α-bismuth(III) oxide by r2SCAN+D4 -> calculated minimum vertical gap between the valence and conduction bands 2.93 eV [measured: Bi2O3 (β, tetragonal, P-421c): band gap 2.58 eV]
Ir$_{4}$La$_{3}$Si$_{4}$ (No. 71) by r2SCAN -> plasma frequency ω$_{p}$ 2.87 eV, root-mean-square Fermi velocity 3.47 ×10⁵ m/s, figure of merit ρ$_{0λ}$ 22.7 ×10⁻¹⁶ Ω m², ħω_p,min 1.78 eV, plasma frequency along the direction where it is highest 3.47 eV, ρ × λ (best axis) 14.8 ×10⁻¹⁶ Ω m²
sodium tetrabromogallate (No. 62) by r2SCAN+rVV10 -> E$_{f}$ -1.2 eV/atom
Al$_{4}$NiEuSi$_{2}$ (No. 123) by r2SCAN -> density of states at the Fermi level 0.25 per eV per atom
LaPt2AuSi (P4/nmm) by r2SCAN -> unscreened plasma energy of the conduction electrons 4.43 eV, lowest of the three principal unscreened plasma energies 3.69 eV, lowest plasmon energy ħω_pl 12.95 eV, −ε$_{1}$/ε$_{2}$ at 633 nm 0.13, solar absorptivity of the opaque material 43 %, fraction of daylight transmitted by a 10-nm-thick film 42 %
(110) ordered W$_{0.625}$Mo$_{0.375}$ surface (No. 123) by r2SCAN -> surface energy γ 3.4 J/m²
In4(P2S6)3 (P21/c) by PBEsol -> calculated minimum vertical gap between the valence and conduction bands 1.56 eV
GaZn$_{2}$Ca$_{4}$ (No. 166) by r2SCAN -> L* (CIELAB colour) 82, redness (a*) 3, CIELAB b* (+ yellow, − blue) 4, CIELAB chroma C* 5
ScTeSe4 (C2/m), (100) surface, ending in Se over Se and ScTe by r2SCAN+rVV10 -> energy per unit area to cleave the crystal 21.5 meV Å⁻², direction-averaged surface stress (tensile positive) 0.4 N/m
Bi$_{4}$Y$_{5}$Se (No. 87) by r2SCAN+rVV10 -> elastic constant C$_{16}$ 19.0 GPa
PdMg$_{2}$Y (No. 63) by r2SCAN -> interband imaginary permittivity ε″ at 3 eV 4.6, interband imaginary permittivity ε″ at 5 eV 5.4
CaBa$_{2}$B$_{6}$O$_{12}$ (No. 148) by r2SCAN -> vibrational free energy at 50 K 106 meV atom⁻¹, vibrational free energy at 100 K 105 meV atom⁻¹, vibrational free energy at 200 K 96 meV atom⁻¹, vibrational free energy at 298 K 81 meV atom⁻¹, vibrational free energy at 600 K 7 meV atom⁻¹, vibrational free energy at 1000 K -140 meV atom⁻¹